Simulation summary

[GGA-PBEsol] trigonal VNbMo4 in P-3m1: shear modulus (VRH average) = 102.5 GPa, Young's modulus (Voigt–Reuss–Hill average) = 270.7 GPa, C11 = 387.6 GPa, C12 = 171.8 GPa, C13 = 197.3 GPa, C33 = 348.0 GPa
[EAM (force field)] MgNi3PdAg4 in Imm2: shear modulus (VRH average) = 35.75 GPa, Young's modulus (Voigt–Reuss–Hill average) = 97.02 GPa, frequency of the highest optical mode at Γ in the computed cell = 327.7 cm^-1, excess enthalpy over a mechanical mixture of I4/mmm MgPd4Ag4 and I4/mmm MgNi4Ag4 = 1.287 meV per atom, Poisson's ratio from the Hill-averaged bulk and shear moduli = 0.357, polycrystalline longitudinal elastic wave velocity vl = 4.296 km/s
[SevenNet-l3i5 (machine-learned potential)] orthorhombic MnFeIn in Pnma (remark: doubtful: it relaxed to a cell whose proportions differ from the given one's by over 8%): shear modulus (VRH average) = 29.75 GPa, Young's modulus (Voigt–Reuss–Hill average) = 79.65 GPa, Poisson's ratio from the Hill-averaged bulk and shear moduli = 0.339, polycrystalline longitudinal elastic wave velocity vl = 3.910 km/s, vt (polycrystal) = 1.932 km/s, ΘD (elastic) = 258.1 K
[PET-MAD-S 1.6+D3(BJ) (machine-learned potential)] rhombohedral AlRhF6 in R-3: shear modulus (VRH average) = 50.29 GPa, Young's modulus (Voigt–Reuss–Hill average) = 116.5 GPa, C11 = 111.9 GPa, C12 = -4.47 GPa, C13 = 47.14 GPa, C33 = 138.1 GPa